Computed values

| Crystal | Space group | Theory | Result |
|---|---|---|---|
| rutile VO2 | P42/mnm | PBEsol | volume of the unit cell 57.66 Å³; number of formula units Z 2 |
| Tl4In2Cr3Hf3Se16 | P2 | r2SCAN | unit-cell volume 784.6 Å³; number of atoms in the cell 28 |
| Ba3MgSb2O9 | P63/mmc | revPBE+D3 | unit cell volume (Z = 2) 433.2 Å³ |
| SmIr2B2 | Fddd | r2SCAN | unit cell volume (Z = 8) 592.4 Å³ |
| SrBO3 | P1 | PBEsol | unit cell volume 135.0 Å³; number of atoms in the cell 10 |
| HgZnS2 | P6_3mc | PBEsol | volume of the conventional unit cell 177.6 Å³; number of formula units Z 2 |
| TlCu2PdO4 | I4/mmm | HSE06+D3 | unit cell volume (32 atoms) 403.5 Å³ |
| LiZnGaGeP2S2 | P-42_1m | HSE06 | volume of the unit cell (Z = 2) 318.7 Å³ |
| CoReAs2 | P6_3/mmc | MACE-MPA-0 (machine-learned potential) | unit cell volume 119.3 Å³; number of formula units Z 2 |
| HfZr5C4 | C2/m | PBEsol | unit cell volume 302.3 Å³; number of formula units Z 2 |
| MgZnO2 | Cm | PET-OMat-S+D3(BJ) (machine-learned potential) | volume of the unit cell 192.2 Å³; number of formula units Z 4 |
| NbNiGe | Pnma | SevenNet-0 (machine-learned potential) | cell volume (12 atoms) 174.0 Å³; volume per atom 14.50 Å³ |
| BaSrPrSbO6 | F-43m | PBEsol | cell volume V 615.5 Å³; number of atoms in the cell 40 |
| ordered AlAs0.5P0.25Sb0.25 | I-4 | HSE06 | unit cell volume (16 atoms) 379.8 Å³ |
| Ag2CaGe | Fm-3m | OFR2 | unit-cell volume (16 atoms) 309.6 Å³ |
| Ca4LaAu5 | P4/mmm | r2SCAN | cell volume V (10 atoms) 241.8 Å³ |